Calculated properties

orthorhombic Ga2SnGeS6 (Fdd2) | optB86b-vdW | cell volume V 3792 Å³ | number of formula units Z 16
hexagonal Zr2Mo3Fe (P63/mmc) | r2SCAN | cell volume (12 atoms) 209.6 Å³
monoclinic LiOH·H2O (C2/m) | HSE06 | cell volume V 184.1 Å³ | number of formula units Z 4
hexagonal Co2CuSnGe (P-6m2) | r²SCAN+rVV10 | volume of the conventional unit cell 71.25 Å³ | number of formula units Z 1
cubic Mg3Ni20B6 (Fm-3m) | PBE | cell volume (116 atoms) 1174 Å³ | volume per atom 10.12 Å³
trigonal TiSi5C6 (P3m1) | PBE | unit cell volume 131.2 Å³ | number of formula units Z 1
TaNb (P4/nmm) | r²SCAN+SOC | cell volume V 71.97 Å³ | number of formula units Z 2
KTaO3 (C2/c) | HSE06 | unit-cell volume (40 atoms) 653.7 Å³
monoclinic Pt2FeNi2Si2 (C2/m) | r2SCAN | unit cell volume (14 atoms) 177.4 Å³
trigonal PbClI (P3m1) | rVV10 | unit cell volume 109.2 Å³ | number of formula units Z 1 | volume per atom 36.40 Å³
Ba2Pt (Pa-3) | r2SCAN | unit cell volume 478.1 Å³ | number of formula units Z 4
Se2S (C2) | PET-MAD-S 1.6+D3(BJ) (machine-learned potential) (remark: doubtful: it relaxed to a cell whose proportions differ from the given one's by over 8%) | volume of the conventional unit cell (Z = 2) 162.6 Å³ | volume per atom 27.11 Å³